RbCu3S2 in C2/m / PET-OMat-S (machine-learned potential) / conventional cell volume: 453.5 Å³ / number of formula units Z: 4
monoclinic LuSiB₃O₈ in #14 / DFT (r2SCAN) / unit cell volume (Z = 4): 484.6 Å³
orthorhombic Pd₂ZnP in #31 / DFT (r2SCAN) / volume of the conventional unit cell: 118.8 Å³ / number of atoms in the cell: 8
orthorhombic YCo₂Si in #63 / DFT (PBEsol) / cell volume V: 238.2 Å³ / number of atoms in the cell: 16